Calculated properties

We ran r2SCAN with HSE06 band edges on N on O's site in Y4Hf3O12 (P-1) (site 2i at 0.48 0.12 0.41) and found that its zero-phonon transition energy for electron capture by the q = 0 defect is 3.90 eV, its reorganization energy for electron capture by the q = 0 defect is 1.28 eV, its average phonon energy for electron capture in charge state 0 is 48 meV, its Huang–Rhys factor S (lower bound, electron capture, q = 0) is 26.9 and its PL peak position for radiative electron capture by the 0 charge state is 2.62 eV.
When tetragonal Au₅Ga₄ (I4/m) is calculated with r2SCAN meta-GGA, the formation energy is -0.09 eV/atom.